Tl₂LiSbO₆ in R3
functional: DFT-r2SCAN
electric field gradient V_zz at Li: 0.044 ×10²¹ V/m²
EFG asymmetry parameter η at the Li site: 0.00
magnitude of the Li quadrupole coupling constant: 0.043 MHz
highest-frequency Li NQR line: 0.021 MHz
electric field gradient V_zz at Sb: 1.01 ×10²¹ V/m²
EFG asymmetry parameter η at the Sb site: 0.00